Simulation summary

Pd₆Mn₅Ge (C2/m, no. 12) / r2SCAN / Ge 4p orbital occupancy per atom 3.1 / centre of gravity of the occupied Ge 4p states with respect to the Fermi energy -4.04 eV
KH(100)/BaO(100) / r²SCAN+rVV10 / work of separation 0.634 J/m² / shortest distance across the interface 2.84 Å / interfacial dipole energy -0.102 eV
PtNi₂CoSc₄ (R-3m, no. 166) / r2SCAN / Sc 3d partial density of states at the Fermi level per eV per Sc atom 0.36 / Co 3d partial density of states at the Fermi level per eV per Co atom 0.18 / Ni 3d partial density of states at the Fermi level per eV per Ni atom 0.44 / Pt 5d partial density of states at the Fermi level per eV per Pt atom 0.17
TaMnLaSrO₆ (Pc, no. 7) / r²SCAN+U / B/G 2.27 / longitudinal sound velocity 5.82 km/s / transverse speed of sound 3.07 km/s / average speed of sound 3.43 km/s / Debye temperature θD 431 K / κ_min 1.2 W/(m·K)
P₄O₇S (P-1, no. 2) / r2SCAN / K0 6 GPa
(101)-oriented laurionite-type SrOHI surface / r2SCAN / γ_surf 0.21 J/m²
Na₂FeSO₄F₃ (P2₁/m, no. 11) / r²SCAN+U shifted to the HSE06 gap / principal refractive index at 589 nm (34° from a) 1.57 / index of refraction for b-polarized light (589 nm) 1.58 / refractive index (589 nm, 14° from c) 1.65
L12 AgPt₃ (Pm-3m, no. 221), +0.8% uniaxial deformation along [001] / WC / mean Fermi speed 4.207 10⁵ m/s
SrZnAs2O7 (P21/c), at 300 K / r2SCAN / phonon frequency at 50% of cumulative κ_lat (grain size 100 nm) 52 cm^-1 / phonon frequency at 90% of cumulative κ_lat (grain size 100 nm) 153 cm^-1
Bi₃Pt₂Sr₃ (Cmcm, no. 63) / r²SCAN+rVV10 / imaginary dielectric function ε2 (interband only) at 0.5 eV 29 / imaginary dielectric function ε2 (interband only) at 0.75 eV 19 / imaginary dielectric function ε2 (interband only) at 1 eV 15 / imaginary dielectric function ε2 (interband only) at 1.25 eV 13 / imaginary dielectric function ε2 (interband only) at 1.5 eV 13 / imaginary dielectric function ε2 (interband only) at 2 eV 13
Ta₃B₂(111)/Bi₂GeO₅(110) / r²SCAN+rVV10 / shortest distance across the interface 1.90 Å / interfacial dipole energy 1.24 eV
GaTiHf₂ (P4/mmm, no. 123) / r2SCAN (remark: metallic, and in good metals electrons carry most of the heat) / electronic thermal conductivity at 300 K from the Wiedemann–Franz law (PBEsol) 22 W/(m·K) / B/G 1.79 / longitudinal sound velocity 4.21 km/s / transverse speed of sound 2.38 km/s / average speed of sound 2.65 km/s / Debye temperature θD 298 K / κ_min 0.71 W/(m·K)